SrTaSbO<sub>6</sub> (F-43m, cubic); LDA+U; unit cell volume 479.6 Å³; number of formula units Z 4
Ga<sub>2</sub>AlB<sub>2</sub>P<sub>5</sub> (R3m, rhombohedral); PBEsol; unit cell volume (hexagonal axes) 497.9 Å³; number of atoms in the cell 30; volume per atom 16.60 Å³
Yb<sub>3</sub>O<sub>4</sub>Cl (P4/mmm, tetragonal); r²SCAN; unit cell volume (Z = 1) 127.0 Å³
tin germanide SnGe (P6<sub>3</sub>mc, hexagonal); PET-OMat-S (machine-learned potential); unit cell volume 120.3 Å³; number of formula units Z 2
Hf2ZrTiO8 (P2); PBE; unit cell volume 163.7 Å³; number of atoms in the cell 12
intermetallic TaTi<sub>2</sub>Al<sub>4</sub> (I4/mmm, tetragonal); PET-OMAD-S (machine-learned potential); unit cell volume 223.2 Å³; number of formula units Z 2
nickel palladium zinc arsenide NiPd<sub>3</sub>Zn<sub>4</sub>As<sub>4</sub> (P-43m, cubic); PBEsol; unit cell volume (12 atoms) 197.9 Å³
Ti3WIr2 (P4/mmm); r²SCAN; unit cell volume 90.96 Å³; number of atoms in the cell 6